DFT results

AsMgNi$_2$P [Fmm2] / DFT-PBEsol (remark: doubtful: the cell and its end members may not have kept one structure) / alloy formation enthalpy from the I4/mmm parent compounds MgNi$_2$P$_2$ and MgNi$_2$As$_2$ 9.271 meV atom⁻¹